Formula; Symmetry; Method; Remark; Result
TaNbS; P4/nmm; optB86b-vdW; -; cell volume V (Z = 2) 100.8 Å³
HfRh4Ag2Si; P4/mmm; DFT-PBEsol; -; "cell volume V (Z = 1) 117.7 Å³; volume per atom 14.71 Å³"
Ge5Si; I-4m2; GFN1-xTB (tight binding); -; cell volume V (12 atoms) 287.2 Å³
Ir3PtPd3Al; C2/c; DFT-r2SCAN; -; "cell volume V 461.8 Å³; number of atoms in the cell 32"
Ta3VO6; P6_3/mcm; DFT-PBE; -; "cell volume V 232.8 Å³; number of atoms in the cell 20"
Ni2AuAgPb4; P2/m; DFT-HSE06; -; "cell volume V 173.1 Å³; number of formula units Z 1"
RbSmMo2O8; Pbcn; DFT-r2SCAN; -; cell volume V (Z = 4) 802.6 Å³
CoAsP; P21; PET-OMat-S (machine-learned potential); -; "cell volume V 173.0 Å³; number of formula units Z 4"
Nb3GaC2; P6_3/mmc; HSE03; -; cell volume V (12 atoms) 158.3 Å³
TaNbV2O10; Amm2; DFT (LDA); -; "cell volume V 423.2 Å³; number of atoms in the cell 28"
rock-salt LaN; Fm-3m; PET-OMat-S (machine-learned potential); -; "cell volume V 149.5 Å³; number of formula units Z 4"
Ti3Sn; Cmcm; DFT-r2SCAN; -; "cell volume V 289.0 Å³; number of formula units Z 4"
Y2Ir3Zn; R-3m; r2SCAN+SOC; -; "cell volume V (hexagonal axes) 319.0 Å³; number of formula units Z 3"
rock-salt GaTe; Fm-3m; MS2; -; "cell volume V 193.0 Å³; number of formula units Z 4"
Hf3ZrO8; P-4m2; DFT-PBE; -; "cell volume V 135.6 Å³; number of formula units Z 1; volume per atom 11.30 Å³"
Hf2BBi; P63/mmc; r2SCAN+rVV10; -; "cell volume V 151.9 Å³; number of formula units Z 2"
TaNbP2; Pmm2; SevenNet-0 (machine-learned potential); -; "cell volume V 128.6 Å³; number of formula units Z 2"
Cu2MnSiS4; I-4; DFT-r2SCAN; -; "cell volume V (16 atoms) 294.1 Å³; volume per atom 18.38 Å³"
ordered Sb2Te1.5S1.5; Pmc2_1; HSE06+D3; -; "cell volume V 555.2 Å³; number of atoms in the cell 20"
HfTiCu; I4mm; r2SCAN+rVV10; -; cell volume V (Z = 2) 100.0 Å³
ordered Ga0.25Al0.75; Cmmm; PET-OMat-S (machine-learned potential); -; "cell volume V 134.9 Å³; number of atoms in the cell 8; volume per atom 16.86 Å³"
TiVRu2Si4; P4/mmm; DFT-HSE06; -; cell volume V (Z = 1) 102.5 Å³
Y3Mn2In3; P-62m; DFT-HSE06; doubtful; cell volume V (Z = 1) 202.2 Å³
Hg2Zn2SeTe3; R3m; DFT-PBE; -; "cell volume V (hexagonal axes) 757.8 Å³; number of formula units Z 3"